First-principles data

WSi2/Si (111) contact, with segregated Se; r²SCAN; γ_int 1.58 J m⁻²
TiPt8/CdSe (000-1) contact; r²SCAN; γ_int 0.84 J m⁻²
ZrC/AlGaN2 (000-1) contact; r²SCAN; γ_int -0.55 J m⁻²
Zr5Te4/4H-SiC (0001) contact; r²SCAN; γ_int 1.77 J m⁻²
ScAs on CdSe(10-10); r²SCAN; γ_int -0.0839 J m⁻²
TiAl/diamond (110) contact; r²SCAN; γ_int 2.82 J m⁻²
BaGe/InAs (001) contact; r²SCAN; γ_int -0.57 J m⁻²
Zr2Ni/CdS (0001) contact; r²SCAN; γ_int -1.17 J m⁻²
LaH2/InAlP2 (001) contact; r²SCAN; γ_int -1.05 J m⁻²
RhO2/InAlP2 (110) contact; r²SCAN; γ_int -4.92 J m⁻²
LaC2 on AlGaN2(000-1); r²SCAN; γ_int 0.45 J m⁻²
Pd2B on BeTe(001); r²SCAN; γ_int 0.76 J m⁻²
NiSi/Si (001) contact, with segregated Te; r²SCAN; γ_int 1.44 J m⁻²
WB2 on 3C-SiC(110); r²SCAN; γ_int 3.23 J m⁻²
ScSi/BP (001) contact; r²SCAN; γ_int 0.68 J m⁻²
ScAg4/diamond (110) contact; r²SCAN; γ_int 3.64 J m⁻²
NiSi2/H-terminated diamond (110) contact; r²SCAN; γ_int 0.36 J m⁻²
AuIn2/4H-SiC (000-1) contact; r²SCAN; γ_int 1.98 J m⁻²
VP/c-BN (001) contact; r²SCAN; γ_int 4.16 J m⁻²
HfH2/GaP (110) contact; r²SCAN; γ_int 0.80 J m⁻²
TiC on 6H-SiC(0001); r²SCAN; γ_int 1.09 J m⁻²
TiN/Ga2AsSb (001) contact; r²SCAN; γ_int 1.25 J m⁻²
TiNi2Ga/BeTe (110) contact; r²SCAN; γ_int 0.45 J m⁻²
YCu5 on 3C-SiC(001); r²SCAN; γ_int 1.70 J m⁻²
Tm on InGaP2(110); r²SCAN; γ_int -3.59 J m⁻²
NiSi/Si (111) contact, with segregated P; r²SCAN; γ_int 1.02 J m⁻²
C49-TiSi2/AlGaSb2 (001) contact; r²SCAN; γ_int 1.09 J m⁻²
Cr3Si on Si(110), with segregated Te; r²SCAN; γ_int 1.88 J m⁻²
Ni2Si/Si (110) contact, with segregated Ca; r²SCAN; γ_int 0.83 J m⁻²
PtSn/c-BN (110) contact; r²SCAN; γ_int 3.79 J m⁻²
Nb2AlC/GaN (0001) contact; r²SCAN; γ_int -0.66 J m⁻²
TiIr/diamond (110) contact; r²SCAN; γ_int 2.28 J m⁻²